First-principles data

GaCuBaF6 (#5), free holes
functional: HSE06 + SOC
remark: The holes are so heavy that they may hop rather than move in bands, which the calculation assumes
highest power factor over relaxation time (300 K): 4.8 ×10¹⁰ W/(m K² s)
highest power factor over relaxation time (600 K): 3.3 ×10¹⁰ W/(m K² s)
highest power factor over relaxation time (900 K): 2.4 ×10¹⁰ W/(m K² s)

CuInZrSe2S (Cmcm), electrons
functional: r²SCAN + SOC
remark: The undoped crystal's own electrons and holes change the coefficient by 10 μV/K or more up to 10¹⁹ per cm³ at 600 K and up to 10¹⁹ at 900 K, and the second set's often at heavier doping and lower temperature too. Those values hang on the gap, and on giving electrons and holes the same relaxation time. r2SCAN usually makes a gap too narrow. HSE06 gives these bands a gap of 0.79 eV
highest power factor over relaxation time (300 K): 19 ×10¹⁰ W/(m K² s)
highest power factor over relaxation time (600 K): 35 ×10¹⁰ W/(m K² s)
highest power factor over relaxation time (900 K): 46 ×10¹⁰ W/(m K² s)

Sn2Cd2As3P (#5), CB electrons
functional: r²SCAN + SOC
remark: The undoped crystal's own electrons and holes change the coefficient by 10 μV/K or more up to 10¹⁸ per cm³ at 600 K and up to 10¹⁸ at 900 K, and the second set's often at heavier doping and lower temperature too. Those values hang on the gap, and on giving electrons and holes the same relaxation time. r2SCAN usually makes a gap too narrow. HSE06 gives these bands a gap of 0.50 eV
highest power factor over relaxation time (300 K): 0.53 ×10¹⁰ W/(m K² s)
highest power factor over relaxation time (600 K): 1.6 ×10¹⁰ W/(m K² s)
highest power factor over relaxation time (900 K): 3.7 ×10¹⁰ W/(m K² s)

Hf2ZrNiPd3As4 (Pm), electrons
functional: r²SCAN + SOC
remark: The undoped crystal's own electrons and holes change the coefficient by 10 μV/K or more up to 10²¹ per cm³ at 300 K, up to 10²¹ at 600 K and up to 10²¹ at 900 K, and the second set's often at heavier doping and lower temperature too. Those values hang on the overlap, and on giving electrons and holes the same relaxation time. r2SCAN can close a real gap. HSE06 gives these bands no gap
highest power factor over relaxation time (300 K): 1.4 ×10¹⁰ W/(m K² s)
highest power factor over relaxation time (600 K): 4.9 ×10¹⁰ W/(m K² s)
highest power factor over relaxation time (900 K): 5.5 ×10¹⁰ W/(m K² s)

ZnMgO2 (#156), free holes
functional: HSE06 + SOC
highest power factor over relaxation time (300 K): 19 ×10¹⁰ W/(m K² s)
highest power factor over relaxation time (600 K): 40 ×10¹⁰ W/(m K² s)
highest power factor over relaxation time (900 K): 57 ×10¹⁰ W/(m K² s)

NaGe3P3 (#26), free holes
functional: HSE06 + SOC
highest power factor over relaxation time (300 K): 12 ×10¹⁰ W/(m K² s)
highest power factor over relaxation time (600 K): 23 ×10¹⁰ W/(m K² s)
highest power factor over relaxation time (900 K): 29 ×10¹⁰ W/(m K² s)

Ge2TeSe (#6), free holes
functional: HSE06 + SOC
highest power factor over relaxation time (300 K): 13 ×10¹⁰ W/(m K² s)
highest power factor over relaxation time (600 K): 44 ×10¹⁰ W/(m K² s)
highest power factor over relaxation time (900 K): 80 ×10¹⁰ W/(m K² s)

BaGeTeO6 (#163), free holes
functional: r²SCAN + SOC
remark: The holes are so heavy that they may hop rather than move in bands, which the calculation assumes
highest power factor over relaxation time (300 K): 16 ×10¹⁰ W/(m K² s)
highest power factor over relaxation time (600 K): 16 ×10¹⁰ W/(m K² s)
highest power factor over relaxation time (900 K): 15 ×10¹⁰ W/(m K² s)

ZnCdGe2P4 (#82), CB electrons
functional: HSE06 + SOC
highest power factor over relaxation time (300 K): 16 ×10¹⁰ W/(m K² s)
highest power factor over relaxation time (600 K): 55 ×10¹⁰ W/(m K² s)
highest power factor over relaxation time (900 K): 93 ×10¹⁰ W/(m K² s)

MoAl6Sr4O16 (#119), CB electrons
functional: r²SCAN + SOC
remark: The electrons are so heavy that they may hop rather than move in bands, which the calculation assumes
highest power factor over relaxation time (300 K): 4.2 ×10¹⁰ W/(m K² s)
highest power factor over relaxation time (600 K): 3.3 ×10¹⁰ W/(m K² s)
highest power factor over relaxation time (900 K): 2.7 ×10¹⁰ W/(m K² s)

Au2BaO4 (#88), CB electrons
functional: r²SCAN + SOC
remark: The electrons are so heavy that they may hop rather than move in bands, which the calculation assumes
highest power factor over relaxation time (300 K): 9.7 ×10¹⁰ W/(m K² s)
highest power factor over relaxation time (600 K): 13 ×10¹⁰ W/(m K² s)
highest power factor over relaxation time (900 K): 14 ×10¹⁰ W/(m K² s)

RbTmS2 (R-3m), electrons
functional: r²SCAN + SOC
highest power factor over relaxation time (300 K): 12 ×10¹⁰ W/(m K² s)
highest power factor over relaxation time (600 K): 33 ×10¹⁰ W/(m K² s)
highest power factor over relaxation time (900 K): 60 ×10¹⁰ W/(m K² s)

C14H16N14Zn (C2/m), electrons
functional: HSE06 + SOC
highest power factor over relaxation time (300 K): 5.6 ×10¹⁰ W/(m K² s)
highest power factor over relaxation time (600 K): 10 ×10¹⁰ W/(m K² s)
highest power factor over relaxation time (900 K): 12 ×10¹⁰ W/(m K² s)

Al4CdSb4S (#160), CB electrons
functional: r²SCAN + SOC
remark: The undoped crystal's own electrons and holes change the coefficient by 10 μV/K or more up to 10¹⁸ per cm³ at 900 K, and the second set's often at heavier doping and lower temperature too. Those values hang on the gap, and on giving electrons and holes the same relaxation time. r2SCAN usually makes a gap too narrow. HSE06 gives these bands a gap of 1.14 eV
highest power factor over relaxation time (300 K): 1.7 ×10¹⁰ W/(m K² s)
highest power factor over relaxation time (600 K): 10 ×10¹⁰ W/(m K² s)
highest power factor over relaxation time (900 K): 25 ×10¹⁰ W/(m K² s)

Bi4O4Se3 (Amm2), electrons
functional: r²SCAN + SOC
remark: The undoped crystal's own electrons and holes change the coefficient by 10 μV/K or more up to 10¹⁹ per cm³ at 600 K and up to 10²⁰ at 900 K, and the second set's often at heavier doping and lower temperature too. Those values, of which some even have their sign reversed, hang on the gap, and on giving electrons and holes the same relaxation time. r2SCAN usually makes a gap too narrow. HSE06 gives these bands a gap of 0.71 eV
highest power factor over relaxation time (with a coefficient of at least 100 microvolt per K, 300 K): 3.9 ×10¹⁰ W/(m K² s)

MgSiAsP (#9), free holes
functional: HSE06 + SOC
highest power factor over relaxation time (with a coefficient of at least 100 microvolt per K, 300 K): 24 ×10¹⁰ W/(m K² s)